r2SCAN shifted to the HSE06 gap run on β-CuAgPO₄ finished: energy at which direct absorption first reaches 1 per micrometre = 3.18 eV, computed onset energy in excess of the band gap Eg = 0.03 eV, energy at which direct absorption first reaches 10 per micrometre = 3.24 eV, absorption coefficient at 589 nm from direct transitions = 0.00 per μm, ideal solar cell efficiency for a 0.5 μm thick absorber with direct absorption only = 2.9 %